Zn vacancy in LaZnSbO in P4/nmm was studied in r2SCAN with HSE06 band edges, where its transition level ε(0/−1) measured from the VBM equals 0.01 eV, its transition level ε(0/−1) measured down from the CBM equals 0.57 eV, its transition level ε(−1/−2) measured from the VBM equals 0.05 eV and its transition level ε(−1/−2) measured down from the CBM equals 0.53 eV.